Calculated properties

Compound & Space group & Theory & Calculated band gap with spin-orbit coupling [eV] \\
\hline
Ta4CTe5 & C2/m & HSE06 hybrid DFT & 0.00 \\